At the GGA-PBEsol level, Cs3K3Sb2 (R-3m, no. 166) shows a conventional cell volume (hexagonal axes) of 1306 Å³ and a number of formula units Z of 3.
At the GGA-PBE level, zinc-blende MgSe (F-43m, no. 216) shows a cell volume of 215.1 Å³ and a number of formula units Z of 4.
At the LDA level, NbNi4 (I4/m, no. 87) shows a cell volume V (10 atoms) of 113.1 Å³.
At the GGA-PBEsol level, Sr2ZnTeO6 (C2/m, no. 12) shows a cell volume (Z = 2) of 251.4 Å³.
At the r²SCAN level, Mn4Ga3Ge (R3, no. 146) shows a unit cell volume (hexagonal axes, Z = 3) of 353.0 Å³ and a volume per atom of 14.71 Å³.
At the r²SCAN level, YbPtIn (P-62m, no. 189) shows a unit cell volume (9 atoms) of 194.7 Å³.
At the MACE-MPA-0+D3(BJ) (machine-learned potential) level, Li9NTe3 (Pm-3m, no. 221) shows a unit-cell volume of 208.7 Å³ and a number of atoms in the cell of 13.
At the GGA-PBEsol level, CdZnSn2O6 (R3, no. 146) shows a unit cell volume (hexagonal axes) of 366.1 Å³ and a number of formula units Z of 3.